Calculated properties

Task: estimate the BEEF-vdW, on RPBE's structures result for the (110) surface of Pt4InGe3 (space group Cmc21) (slab: large).
Answer: H adsorption energy (BEEF-vdW) -0.04 eV, E_ads of CO (BEEF-vdW) -0.63 eV and BEEF-vdW adsorption energy of H relative to that of CO 0.59 eV